DFT results

compound, symmetry, method, unit cell volume (hexagonal axes) [Å³], number of formula units Z
alpha-Ga₂O₃, -, HSE06, 288.9, 6
Hf₂Li₄Si₃O₁₂, "R3̄c, no. 167", r2SCAN, 1493, 6